hybrid DFT (HSE06) gives Mg2Sc2Cu3 (No. 166) a DOS near EF (about ±0.2 eV) of 0.417 states/eV per atom.
HSE06 + spin-orbit coupling predicts that BaCuTeF (P4/nmm) has a Seebeck coefficient α at 900 K without doping of -359 uV/K.
DFT (r2SCAN) predicts that LiInO2 (lithium indium oxide) (No. 141) has a one-dimensional rms displacement of Li atoms at 298 K of 0.173 Å, a one-dimensional rms displacement of In atoms at 298 K of 0.068 Å and a one-dimensional rms displacement of O atoms at 298 K of 0.089 Å.
r²SCAN with HSE06 band edges gives Fe on Ti's site in Ba4TiN4 (P-1) (remark: further charges may be stable) an E(+/2+) - E_VBM of 0.93 eV, an E_CBM - E(+/2+) of 0.74 eV, an E(0/+) - E_VBM of 1.12 eV, an E_CBM - E(0/+) of 0.55 eV, an E(-/0) - E_VBM of 1.12 eV and an E_CBM - E(-/0) of 0.55 eV.
DFT (r2SCAN) gives Y2Ru5SnB2 (No. 127) an enthalpy of formation of -0.49 eV atom⁻¹.
HSE06 + spin-orbit coupling gives negative charge carriers (e⁻) in half-Heusler NbIrSn a maximum S²σ/τ at 900 K for abs(S) ≥ 100 μV/K of 43 ×10¹⁰ W/(m K² s).
DFT (r2SCAN) predicts that YbBe2Si2 (No. 129) has a theoretical energy gap of 0.00 eV.
the study of a defect (r²SCAN, against HSE06's band edges) gives P on S's site in LiCuSiS3 (C2221) a defect formation energy E_f (EF at midgap, most favorable chemical potentials) of 1.01 eV.